First-principles data

formula & symmetry & system & theory & result & expt. \\
\hline
rhombohedral Zr2CN & R-3m & - & optB86b-vdW & calculated band gap 0.00 eV & - \\
orthorhombic Mo12Al3Si & Pmmm & - & r2SCAN meta-GGA & formation energy -0.28 eV/atom & - \\
trigonal LaAl2Si2 & P-3m1 & +2% biaxial strain in the (0001) plane & DFT (PBEsol) & lowest optical phonon at the zone centre (negative if imaginary) 129.0 cm⁻¹ & - \\
orthorhombic scandium oxide fluoride & Pmmn & - & r2SCAN+rVV10 & field gradient Vzz (Sc) 3.06 ×10²¹ V/m²; field gradient's asymmetry (Sc) 0.30; quadrupole coupling size (Sc) 16.3 MHz; highest NQR line (Sc) 3.46 MHz; field gradient Vzz (O) 0.82 ×10²¹ V/m²; field gradient's asymmetry (O) 0.89 & - \\
hexagonal Hf3Ni2CuZn3 & P-62m & - & r2SCAN meta-GGA & formation energy -0.41 eV/atom & - \\
Ta4GeSi & P4/mcc & - & r2SCAN meta-GGA & states at the Fermi level 0.55 per eV per atom & - \\
tetragonal Cs2SnIBr3 & I4mm & - & r2SCAN+rVV10 & calculated band gap 1.24 eV & - \\
Rb2CmBr6 & P-3m1 & - & r2SCAN+rVV10 & site moments (Cm) 6.54 μB; site moments (Br) -0.11 μB & - \\
rhombohedral TlLuS2 & R-3m & - & HSE06 + spin-orbit coupling & undoped conductivity over relaxation time (a, 900 K) 0.00026 ×10¹⁸ per Ω m s; undoped conductivity over relaxation time (c, 900 K) 0.00061 ×10¹⁸ per Ω m s & - \\
Na4PbSi2Se6 & C2 & - & r2SCAN+rVV10 & energy above hull 0.0 meV/atom; cohesive energy 3.58 eV/atom; density 4.29 g/cm³; formation energy with spin-orbit coupling -0.989 eV/atom & Na4PbSi2Se6 (monoclinic): density 4.19 g/cm³ (single crystal, calculated from X-ray cell) \\
orthorhombic potassium metagermanate & Cmc2_1 & - & r2SCAN meta-GGA & hole mass (along c) 15 m_e; hole mass (along a) 18 m_e; hole mass (along b) 38 m_e & - \\
tetragonal Y3Co2Pt & P4/mmm & - & r2SCAN meta-GGA & permittivity at 633 nm (ε1) 1.8; permittivity at 633 nm (ε2) 19 & - \\